compound	symmetry	case	functional	result
GeIn2Sr3	Cmcm	-	DFT-r2SCAN	product λ⟨ω²⟩ of EPC constant and mean square phonon frequency 30.4 meV²; logarithmic average phonon frequency ω_log in r2SCAN, including any spin-orbit correction 8.5 meV
IrS4	P21/c	-	r2SCAN+rVV10	400–700 nm absorption cross section per volume of a sphere in water in the small-particle limit 9.4 μm²/μm³; 700–1350 nm absorption cross section per volume of a sphere in water in the small-particle limit 9.6 μm²/μm³
CuHfNiRh	Pmmm	-	DFT-r2SCAN	unscreened free-electron (Drude) plasma energy 2.78 eV; lowest principal unscreened plasma frequency 2.60 eV; lowest plasmon energy ħω_pl 15.43 eV; α_s (opaque sample) 42 %; T_vis of a 10 nm film 10 %; width of the hyperbolic region 0.00 eV
MgAl2Te2Se2	P1	at 300 K	r2SCAN+rVV10	median free path of the heat carriers 85 nm; median phonon group velocity (heat-carrying modes) 2.0 km s⁻¹; median relaxation time τ of the heat carriers 38 ps
F4H2O3Te2	Fdd2	-	r2SCAN+rVV10	energy above the hull (EAH) 0.0 meV atom⁻¹; energy of cohesion 3.64 eV per atom; ρ 4.53 g cm⁻³; SOC-corrected formation energy -1.651 eV per atom
Ag2O7Ru2	C2/m	-	DFT-r2SCAN	√⟨u_a²⟩ of Ag at 298 K 0.127 Å; rms displacement of Ag along the b axis at 298 K 0.134 Å; u_rms of Ag along c at 298 K 0.139 Å; √⟨u_a²⟩ of Ru at 298 K 0.087 Å; rms displacement of Ru along the b axis at 298 K 0.136 Å; u_rms of Ru along c at 298 K 0.123 Å
ordered Hf0.5Zr0.5Mg2	Immm	-	DFT-r2SCAN	enthalpy of formation 0.1 eV per atom
Na5P3O10·6H2O	P-1	-	r2SCAN+rVV10	band gap pressure coefficient 110 meV/GPa; theoretical band gap volume deformation potential -4.12 eV; theoretical a_V (lowest direct gap) -4.09 eV; bulk modulus B 37.5 GPa